Computed values

Al3GaN4 in #6, antisite N on the Al sublattice (N_Al), 1b position, fractional coordinates 1.0, 0.5, 0.5, optimal growth conditions for forming the defect | r2SCAN with HSE06 band edges | formation energy (charge +2, Fermi level at VBM): 5.61 eV | formation energy (charge +1, Fermi level at VBM): 6.75 eV | formation energy (charge 0, Fermi level at VBM): 8.98 eV | formation energy (charge -1, Fermi level at VBM): 11.75 eV | formation energy (charge -3, Fermi level at VBM): 19.36 eV | formation energy (charge -4, Fermi level at VBM): 24.65 eV
Mg8B5N10I in #74, antisite B on the N sublattice (B_N), 16j site at (0.14, 0.12, 0.1), most favorable growth conditions for the defect | r2SCAN with HSE06 band edges (remark: further charges may be stable) | formation energy (charge +4, Fermi level at VBM): -1.14 eV | formation energy (charge +3, Fermi level at VBM): -0.68 eV | formation energy (charge +2, Fermi level at VBM): 0.67 eV | formation energy (charge +1, Fermi level at VBM): 1.88 eV | formation energy (charge 0, Fermi level at VBM): 3.78 eV | formation energy (charge -1, Fermi level at VBM): 6.70 eV
CuAu-ordered InAlAs2 in P-4m2, interstitial H, in the growth that favours it most | r2SCAN+rVV10 with HSE06 band edges | formation energy (charge +1, Fermi level at VBM): 1.20 eV | formation energy (charge -1, Fermi level at VBM): 2.80 eV
Bi2BaO6 in #162, Cl dopant on an O site (Cl_O), in equilibrium with the competing phases the host would decompose into | r2SCAN with HSE06 band edges | formation energy (charge +1, Fermi level at VBM): -0.40 eV